Calculated properties

| compound | symmetry | system | theory | remark | result | lab value |
|---|---|---|---|---|---|---|
| YBrCl$_{2}$ | C2/m, #12 | - | r²SCAN | - | r2SCAN band gap without spin-orbit coupling 4.58 eV | - |
| MnAg$_{2}$F$_{6}$ | P-3, #147 | - | r2SCAN+U | - | Ag phonon band center 80 cm-1; Mn phonon band center 371 cm-1; F phonon band center 291 cm-1 | - |
| Cr$_{2}$BaAs$_{2}$ | I4/mmm, #139 | - | r²SCAN | - | nearest-neighbour Cr–As distance 2.53 Å; nearest-neighbour Ba–As distance 3.47 Å | - |
| NbZrO$_{4}$F | Cc, #9 | - | r²SCAN | - | E$_{f}$ -3.27 eV per atom | - |
| rhombohedral AlF$_{3}$(0001)/tetragonal CdAs$_{2}$(100) interface | - | - | r2SCAN+rVV10 | - | ideal work of separation (W$_{sep}$) 0.67 J/m2; shortest interatomic distance across the interface 2.21 Å; interface dipole 3.00 eV | - |
| AlInCs$_{2}$Cl$_{6}$ | Fm-3m, #225 | - | r2SCAN+rVV10 shifted to the HSE06 gap | - | refractive index n (λ → ∞) 1.84; high-frequency relative permittivity 3.39; n(589 nm) 1.90; Abbe no. 19; photon energy at which the direct absorption coefficient reaches 1 μm⁻¹ 3.98 eV; calculated blueshift of the absorption onset from the bandgap 0.47 eV | - |
| Re(0001) on LiNbO3(11−20) (lithium niobate structure) | - | - | r2SCAN+rVV10 | - | interfacial separation 1.29 Å | - |
| zinc blende GeSi | - | point defect Mg$_\text{Si}$, Δμ at the growth limit of lowest defect ΔH$_{f}$ | r2SCAN with HSE06 band edges | - | defect formation energy of the 0 charge state for E$_{F}$ at the valence band edge 2.61 eV; defect formation energy of the -1 charge state for E$_{F}$ at the valence band edge 2.85 eV; defect formation energy of the -2 charge state for E$_{F}$ at the valence band edge 3.42 eV | - |
| GaGeSe | R-3m | - | r2SCAN + spin-orbit coupling | The undoped crystal's own electrons and holes change the coefficient by 10 μV/K or more up to 10¹⁸ per cm³ at 900 K, and the second set's often at heavier doping and lower temperature too. Those values hang on the gap, and on giving electrons and holes the same relaxation time. r2SCAN usually makes a gap too narrow. HSE06 gives these bands a gap of 0.98 eV | conductivity-to-relaxation-time ratio (undoped, a direction, 600 K) 0.0052 ×10¹⁸ per Ω m s; conductivity-to-relaxation-time ratio (undoped, a direction, 900 K) 0.081 ×10¹⁸ per Ω m s; intrinsic σ/τ along c at 600 K 0.0078 ×10¹⁸ per Ω m s; intrinsic σ/τ along c at 900 K 0.10 ×10¹⁸ per Ω m s | - |
| GaSc$_{2}$N$_{3}$ | P2$_{1}$/m, #11 | lattice fixed to that of Sc$_{2}$InN$_{3}$ | r²SCAN | - | average nearest-neighbor distance ⟨d$_{NN}$⟩ 2.235 Å; average Ga-site bond length (6 nearest neighbors) 2.255 Å | - |
| h-BN | - | point defect C$_\text{B}$ | HSE | - | (1+/0) charge transition level above the VBM 3.63 eV; (1+/0) charge transition level below the CBM 1.92 eV; (0/1−) charge transition level above the VBM 5.39 eV; (0/1−) charge transition level below the CBM 0.16 eV | - |
| BaMg$_{3}$C$_{4}$O$_{12}$ | R32, #155 | - | r²SCAN | - | electron density-of-states effective mass 3.7 mₑ; CB effective density of states at 300 K 1.8e+20 per cm³; energy offset of the second conduction band from the first 0.10 eV; hole eff. mass 12 mₑ; m$_{dh}$* 8.9 mₑ; N$_{V}$ (300 K) 6.7e+20 per cm³ | - |
| Al$_{4}$Pt$_{3}$NiSr$_{2}$ | P-4m2, #115 | - | r²SCAN | - | imaginary dielectric function ε$_{2}$ (interband only) at 0.5 eV 84; imaginary dielectric function ε$_{2}$ (interband only) at 0.75 eV 50; imaginary dielectric function ε$_{2}$ (interband only) at 1 eV 37; imaginary dielectric function ε$_{2}$ (interband only) at 1.25 eV 27; imaginary dielectric function ε$_{2}$ (interband only) at 1.5 eV 20; imaginary dielectric function ε$_{2}$ (interband only) at 2 eV 16 | - |
| MnNi5S | P4/mmm | - | r²SCAN | - | occupation n_3d per Mn atom 5.6; E$_{F}$-referenced center of mass of the occupied Mn 3d partial DOS -2.74 eV; occupation n_3d per Ni atom 8.9; E$_{F}$-referenced center of mass of the occupied Ni 3d partial DOS -2.20 eV; occupation n_3p per S atom 4.6; E$_{F}$-referenced center of mass of the occupied S 3p partial DOS -7.26 eV | - |
| SnMgBr$_{6}$ | P312, #149 | - | HSE | - | mass density 4.533 g/cm³; average nearest-neighbor distance ⟨d$_{NN}$⟩ 2.645 Å; a-axis lattice constant 6.582 Å; cell parameter along the c axis 6.078 Å; average Br-site bond length (2 nearest neighbors) 2.678 Å | - |
| AlIn$_{3}$S$_{6}$ | Cm, #8 | strained +3.6% in shear between [100] and [010] | HSE06+D3(BJ) | doubtful: the cells may differ in a second way, such as a distortion that only some of them made, so their differences needn't come from the stated change | frequency of the lowest Γ-point optical mode (negative values denote imaginary frequencies) 23.89 cm-1 | - |
| C$_{17}$H$_{11}$CoN$_{3}$O$_{4}$ | Pc, #7 | - | HSE | - | calculated minimum vertical gap between the valence and conduction bands 3.32 eV | - |
| InGaZnO4 | R3m | +1% biaxial strain in the (10-10) plane | r²SCAN | - | calculated minimum direct band gap 1.634 eV | unstrained InGaZnO4 (R-3m): band gap = 3.5 eV (single crystal) |
| MoBa$_{2}$O$_{5}$ | P4mm, #99 | - | a fit to the RPA's screening (on r2SCAN's bands) | - | screening wave vector 1.34 Å⁻¹ | - |
| W3Mo | Immm | - | r²SCAN | - | ħΩ_p 7.5 eV; rms Fermi velocity 0.91 ×10⁶ m/s; Allen–Dynes logarithmically averaged phonon energy 20 meV; λ-weighted rms phonon frequency √⟨ω²⟩ 22 meV; EPC constant λ × second moment of the phonon energy ⟨ω²⟩ 140 meV²; phonon energy ħω where cumulative λ(ω) reaches λ/2 21 meV | - |
| CuPt-ordered AlGaAs$_{2}$ | R3m, #160 | - | LDA | - | V/N 22.2 Å³ per atom | - |
| Eu | P6$_{3}$/mmc, #194 | - | GGA-PBEsol | - | calculated E$_{gap}$ 0.00 eV | Eu (phase not stated): band gap = 0 eV (metallic, no gap) |
| Ba2VN3 | Cmce | interstitial H | DD-RSH-CAM | - | (1+/0) charge transition level above the VBM 1.91 eV | - |
| Rh$_{2}$Sc | Fd-3m, #227 | - | r²SCAN | - | 400–700 nm absorption cross section per volume of a sphere in water in the small-particle limit 11 μm²/μm³; 700–1350 nm absorption cross section per volume of a sphere in water in the small-particle limit 2.7 μm²/μm³ | - |
| V13Al3 | Amm2 | - | r²SCAN | - | bulk resistivity times mean free path along the axis where the product is largest 19.9 ×10⁻¹⁶ Ω m²; current spin polarization 11 % | - |
| chalcopyrite ZnGeAs$_{2}$ | - | point defect Re$_\text{Zn}$, substitution level 1/8 | HSE | doubtful: it includes the strain energy of another functional's geometry | energy of substitution 3.06 eV | - |
| W$_{3}$ThK$_{2}$O$_{12}$ | R-3m, #166 | - | r2SCAN shifted to the HSE06 gap + spin-orbit coupling | - | photon energy at which the direct absorption coefficient reaches 1 μm⁻¹ 3.95 eV; calculated blueshift of the absorption onset from the bandgap 0.59 eV; photon energy at which the direct absorption coefficient reaches 10 μm⁻¹ 4.43 eV; direct contribution to the absorption coefficient at 589 nm 0.00 per μm; theoretical maximum power conversion efficiency of a 0.5 μm thick solar cell from direct absorption 0.2 % | - |
| amorphous Zn39Sn37In24 oxide | - | - | r2SCAN with HSE06's shift | a learned potential made the glass | n at 633 nm 2.110 | - |
| Al$_{6}$IrCa | P4/mmm, #123 | - | r²SCAN | - | bulk resistivity times mean free path along the axis where the product is largest 21.5 ×10⁻¹⁶ Ω m² | - |
| VNpBaO$_{6}$ | P312, #149 | - | r²SCAN | - | E above hull 135 meV atom⁻¹; cohesive energy E$_{c}$ 6.14 eV per atom; mass density 6.08 g/cm³; formation enthalpy with spin-orbit coupling -3.050 eV per atom | - |
| La$_{5}$SbS$_{4}$ | Immm, #71 | - | r2SCAN+rVV10 | - | reflectance at a wavelength of 450 nm 23 %; reflectance at a wavelength of 550 nm 18 %; reflectance at a wavelength of 633 nm 20 %; reflectance at a wavelength of 650 nm 22 % | - |
| HgBaRa$_{2}$Na$_{2}$As$_{2}$S$_{2}$ | P-3m1, #164 | - | r²SCAN | - | net magnetization 0.00 μB/atom | - |